CaGe<sub>4</sub>O<sub>9</sub> (space group C2), O-site F (FO), 4c position, (x, y, z) = (0.22, 0.67, 0.4); r2SCAN with HSE06 band edges; transition level above valence band (+1/-1): 3.87 eV; transition level below conduction band (+1/-1): 1.30 eV
FeSbSe (space group P2<sub>1</sub>/c), Se-site I (ISe); r2SCAN with HSE06 band edges; transition level above valence band (+1/0): 0.75 eV; transition level below conduction band (+1/0): 0.42 eV
Na<sub>2</sub>KP<sub>3</sub>O<sub>9</sub> (space group P-1), K monovacancy (VK); r2SCAN with HSE06 band edges (remark: further charges may be stable); transition level above valence band (0/-1): 1.93 eV; transition level below conduction band (0/-1): 5.23 eV
LaSb<sub>3</sub>O<sub>9</sub> (space group Cmcm), La-site Mg (MgLa); DD-RSH-CAM (remark: further charges may be stable); transition level above valence band (0/-1): 2.01 eV; transition level below conduction band (0/-1): 3.05 eV
ZnSb2O6 (space group P42/mnm), Li on Zn's site; DD-RSH-CAM (remark: further charges may be stable); transition level above valence band (0/-1): 1.64 eV; transition level below conduction band (0/-1): 2.46 eV
Ba<sub>2</sub>OSe (space group Pmn2<sub>1</sub>), H at an interstitial site (H<sub>i</sub>); r2SCAN+rVV10 with HSE06 band edges; transition level above valence band (+1/-1): 2.08 eV; transition level below conduction band (+1/-1): 0.82 eV
Ir2S3 (space group Pbcn), Br on S's site, site 8d at 0.15 0.11 0.39; r2SCAN with HSE06 band edges (remark: further charges may be stable); transition level above valence band (+1/0): 1.67 eV; transition level below conduction band (+1/0): 0.11 eV
ordered Hf<sub>0.875</sub>Zr<sub>0.125</sub>O<sub>2</sub> (space group P-1), H at an interstitial site (H<sub>i</sub>); r2SCAN with HSE06 band edges; transition level above valence band (+1/-1): 3.83 eV; transition level below conduction band (+1/-1): 1.76 eV
ordered Sc<sub>0.25</sub>Al<sub>0.75</sub>N (space group Cm), Sc-site Mg (MgSc); HSE06; transition level above valence band (+1/0): 0.06 eV; transition level below conduction band (+1/0): 4.97 eV; transition level above valence band (0/-1): 0.93 eV; transition level below conduction band (0/-1): 4.09 eV
Ag<sub>2</sub>CaSiSe<sub>4</sub> (space group I222), Se-site F (FSe); r2SCAN+rVV10 with HSE06 band edges; transition level above valence band (+1/-1): 0.22 eV; transition level below conduction band (+1/-1): 0.59 eV
HfO<sub>2</sub> (space group Pca2<sub>1</sub>), Hf-site Al (AlHf); HSE06; transition level above valence band (0/-1): 1.01 eV; transition level below conduction band (0/-1): 5.07 eV
BeMgSi<sub>2</sub>P<sub>4</sub> (space group I-4), H at an interstitial site (H<sub>i</sub>); HSE06; transition level above valence band (+1/-1): 1.52 eV; transition level below conduction band (+1/-1): 0.46 eV